Computed values

crystal  space group  theory  remark  result
KCo4Te4  Amm2  r2SCAN  -  volume of the conventional unit cell (18 atoms) 503.8 Å³
RhPt3  P4/mmm  AM05  -  unit cell volume 58.24 Å³; number of formula units Z 1
Y-V-Al compound YV2Al4  I4/mmm  r2SCAN  -  conventional cell volume (Z = 2) 233.9 Å³
Sr3As2  P-3m1  HSE06  doubtful: it relaxed to a cell whose proportions differ from the given one's by over 8%  cell volume V 168.9 Å³; number of atoms in the cell 5; volume per atom 33.78 Å³
Hf2SnS4Se2  P3m1  HSE06+D3(BJ)  -  unit cell volume (Z = 1) 200.9 Å³
Ag-Y-Sn compound AgYSn2  P4/mmm  LDA  -  cell volume (Z = 1) 87.64 Å³
In4TeSe2S  Fmm2  PET-OMat-S (machine-learned potential)  -  volume of the unit cell 954.0 Å³; number of atoms in the cell 32
Cd2Sn2S3Se  R3m  r2SCAN  -  unit cell volume (hexagonal axes) 552.9 Å³; number of formula units Z 3; volume per atom 23.04 Å³